First-principles data

Within r2SCAN+rVV10, TeI6 (P-1) is found to have a cell volume of 321.9 Å³ and a number of formula units Z of 1.
Within LDA, Mg2SSe (I-42d) is found to have a cell volume (16 atoms) of 375.8 Å³.
Within PBEsol, AlPbGeH (P3m1) is found to have a cell volume (4 atoms) of 73.23 Å³.
Within PET-OMAD-S (machine-learned potential), Zn2Mg2Se3Te (Pm) is found to have a cell volume of 205.7 Å³ and a number of atoms in the cell of 8.
Ir3Ru3V2 (P-6m2) was studied in r2SCAN, where its cell volume equals 108.8 Å³ and its number of formula units Z equals 1.
Within r2SCAN+rVV10, CdPb3Te4 (Pm-3m) is found to have a cell volume of 260.2 Å³ and a number of formula units Z of 1.
Within HSE06, D024 Pd3Zr is found to have a cell volume (Z = 4) of 254.6 Å³ and a volume per atom of 15.91 Å³.
Within PBEsol, Nb2S (C2/m) is found to have a cell volume (Z = 8) of 411.1 Å³.